| crystal | space group | method | lowest direct QP gap from one-shot GW starting from HSE06 [eV] | minimum direct gap minus fundamental gap (G0W0 on HSE06) [eV] |
|---|---|---|---|---|
| BiGaSe3 | P21/m | G0W0@HSE06 | 1.35 | 0.07 |